Simulation summary

When HfO4V (No. 12) is calculated with r²SCAN+U, the surface V_O formation energy is 3.52 eV.